{"formula": "Ca2Ag2Al3", "sg": "C2/m", "xc": "DFT (r2SCAN)", "resistivity times mean free path along worst axis [×10⁻¹⁶ Ω m²]": 19.3}
{"formula": "ZrTiInAl", "sg": "P4mm", "xc": "DFT (r2SCAN)", "resistivity times mean free path along worst axis [×10⁻¹⁶ Ω m²]": 39.7}
{"formula": "SrNiCu2", "sg": "R-3m", "xc": "DFT (r2SCAN)", "resistivity times mean free path along worst axis [×10⁻¹⁶ Ω m²]": 30.2}
{"formula": "Yb7Ni4InGe12", "sg": "P4/m", "xc": "DFT (r2SCAN)", "resistivity times mean free path along worst axis [×10⁻¹⁶ Ω m²]": 36.6, "spin polarisation of current [%]": 6}
{"formula": "Y4Al3Si", "sg": "Imm2", "xc": "DFT (r2SCAN)", "resistivity times mean free path along worst axis [×10⁻¹⁶ Ω m²]": 319}
{"formula": "Rb3Zn2F9", "sg": "R-3c", "xc": "DFT (r2SCAN)", "resistivity times mean free path along worst axis [×10⁻¹⁶ Ω m²]": 128, "spin polarisation of current [%]": -100}
{"formula": "Mg4Pd9Al24", "sg": "P-1", "xc": "DFT (r2SCAN)", "resistivity times mean free path along worst axis [×10⁻¹⁶ Ω m²]": 38.8}
{"formula": "YZr2Rh3", "sg": "P4/mmm", "xc": "DFT (r2SCAN)", "resistivity times mean free path along worst axis [×10⁻¹⁶ Ω m²]": 10.1}
{"formula": "Sc3Mg2Rh", "sg": "Cmmm", "xc": "DFT (r2SCAN)", "resistivity times mean free path along worst axis [×10⁻¹⁶ Ω m²]": 30.6}
{"formula": "Ca2Rh3Si", "sg": "R-3m", "xc": "DFT (r2SCAN)", "resistivity times mean free path along worst axis [×10⁻¹⁶ Ω m²]": 18.4}
{"formula": "Fe13Ga9", "sg": "C2/m", "xc": "DFT (r2SCAN)", "resistivity times mean free path along worst axis [×10⁻¹⁶ Ω m²]": 20.2, "spin polarisation of current [%]": 88}
{"formula": "TiCuSn4", "sg": "P4/mcc", "xc": "DFT (r2SCAN)", "resistivity times mean free path along worst axis [×10⁻¹⁶ Ω m²]": 19.5, "spin polarisation of current [%]": -25}
{"formula": "SrPtCuSb2", "sg": "P4/nmm", "xc": "DFT (r2SCAN)", "resistivity times mean free path along worst axis [×10⁻¹⁶ Ω m²]": 45.2}
{"formula": "BiP2O7", "sg": "P21/c", "xc": "DFT (r2SCAN)", "resistivity times mean free path along worst axis [×10⁻¹⁶ Ω m²]": 608}
{"formula": "Ca4Ag3Al", "sg": "Pmm2", "xc": "DFT (r2SCAN)", "resistivity times mean free path along worst axis [×10⁻¹⁶ Ω m²]": 26.3}
{"formula": "Ni2RhS4", "sg": "Imma", "xc": "DFT (r2SCAN)", "resistivity times mean free path along worst axis [×10⁻¹⁶ Ω m²]": 28.9, "spin polarisation of current [%]": -30}